First-principles data

Task: estimate the HSE06 result for a (101) slab of BaBiO₂Cl in Cmcm, no. 63 (terminated by 0.5 Cl (out of BaBiCl) over O, BaBiCl₀.₅ (out of BaBiCl) and O, from the bulk band edges).
Answer: surface ionization potential 6.41 eV

Q: What does r2SCAN+rVV10 give for K₄ThPu₃S₈ in R-3m, no. 166?
A: The theoretical Eg is 0.00 eV.

Task: estimate the r2SCAN result for BaSnRuO₆ in P-31c, no. 163 (remark: has imaginary modes).
Answer: phonon ω_min (imaginary modes negative) -64 cm-1 and frequency of the highest phonon mode 702 cm-1

Task: estimate the r2SCAN result for Rb₂Ag(CO₃)₂ in C2/m, no. 12.
Answer: oxygen 2p occupation number per atom 4.8 and normalized first moment of the occupied O 2p projected density of states about the VBM -3.62 eV